Computed values

- Ca3 Mg11 (Immm): DFT-r2SCAN reflectivity at 450 nm 77 %, reflectivity at 550 nm 79 %, reflectivity at 633 nm 80 %, reflectivity at 650 nm 80 %
- O2 Si1 (Fd-3m), holes in the valence band: r2SCAN with spin–orbit coupling largest ratio of power factor to scattering time at 300 K 42 ×10¹⁰ W/(m K² s), largest ratio of power factor to scattering time at 600 K 68 ×10¹⁰ W/(m K² s), largest ratio of power factor to scattering time at 900 K 82 ×10¹⁰ W/(m K² s)
- Sc(NO3)3·5H2O (P-1): r2SCAN+rVV10 minimum hydrogen–oxygen bond distance d_min 0.98 Å, minimum nitrogen–oxygen bond distance d_min 1.21 Å, minimum scandium–oxygen bond distance d_min 2.12 Å
- Sc1 Si3 (Cmcm): DFT-r2SCAN reflectivity at 450 nm 56 %, reflectivity at 550 nm 60 %, reflectivity at 633 nm 60 %, reflectivity at 650 nm 60 %